Computed values

crystal; space group; functional; remark; result
rhombohedral La2PtAu; R3m, no. 160; GGA-PBEsol; -; "volume of the conventional unit cell (hexagonal axes) 331.7 Å³; number of atoms in the cell 12"
monoclinic Co10CuNi; Cm, no. 8; EAM (force field); -; "volume of the conventional unit cell 268.0 Å³; number of formula units Z 2"
cubic CaF2; Fm-3m, no. 225; PBE+D3; -; "conventional cell volume 167.1 Å³; number of formula units Z 4; volume per atom 13.93 Å³"
Fe3Ga2Si4; Cmcm; GGA-PBEsol; -; "cell volume 439.9 Å³; number of atoms in the cell 36"
tetragonal CeCdSn2; P4/mmm, no. 123; r²SCAN; -; "unit-cell volume 103.3 Å³; number of atoms in the cell 4"
orthorhombic MgCu6Al6; Immm, no. 71; r²SCAN; -; unit cell volume (26 atoms) 361.1 Å³
B20 CrSi; -; PET-OMat-S (machine-learned potential); -; unit-cell volume (8 atoms) 96.59 Å³
tetragonal TaNbRu; I4mm, no. 107; HISS; -; cell volume V (6 atoms) 97.83 Å³
rhombohedral Ti2Mo2C3N; R-3m, no. 166; MACE-MPA-0 (machine-learned potential); -; "cell volume V (hexagonal axes) 241.5 Å³; number of formula units Z 3"
monoclinic La2AgGa3; Cm, no. 8; GGA-PBEsol; -; "cell volume 267.9 Å³; number of formula units Z 2; volume per atom 22.33 Å³"
monoclinic Ca2MnSbO6; C2/m, no. 12; PET-OMat-S+D3(BJ) (machine-learned potential); not the ground state; "unit cell volume 241.0 Å³; number of atoms in the cell 20"
rhombohedral BVCSn; R3m, no. 160; DFT-LDA; -; "unit-cell volume (hexagonal axes, Z = 3) 146.6 Å³; volume per atom 12.21 Å³"
orthorhombic La3Os; Pnma, no. 62; r²SCAN; -; conventional cell volume (Z = 4) 502.1 Å³
Ag2BiPO6; C2/m; HSE; -; "unit cell volume 570.3 Å³; number of atoms in the cell 40"
monoclinic La5Ir2; C2/c, no. 15; r²SCAN; -; conventional cell volume (Z = 4) 857.9 Å³
tetragonal Rb2CaTa2O7; I4/mmm, no. 139; r²SCAN; -; "unit-cell volume 355.7 Å³; number of formula units Z 2"